DFT results

TiP-type HfP in P63/mmc by PBEsol + SOC -> a-axis resistivity at room temperature 24 uOhm cm, c-axis resistivity at room temperature 40 uOhm cm
TiMnCo2Ir2Ga2 in P-4m2 by PBEsol -> a-axis resistivity at room temperature 23 uOhm cm, c-axis resistivity at room temperature 34 uOhm cm
Cu3Si in I4/mmm by r²SCAN -> a-axis resistivity at room temperature 5.4 uOhm cm, c-axis resistivity at room temperature 6.7 uOhm cm; vs observed: Cu3Si (phase not stated): resistivity = 53 μΩ cm (film, 293 K)
MnCo3Ga4 in P4/mmm by PBEsol -> a-axis resistivity at room temperature 12 uOhm cm, c-axis resistivity at room temperature 9.6 uOhm cm
Pt5PbSi in P4/mmm, tetragonal by r²SCAN -> a-axis resistivity at room temperature 25 uOhm cm, c-axis resistivity at room temperature 19 uOhm cm
Ti4AuInN2 in P-6m2, hexagonal by r²SCAN -> a-axis resistivity at room temperature 32 uOhm cm, c-axis resistivity at room temperature 65 uOhm cm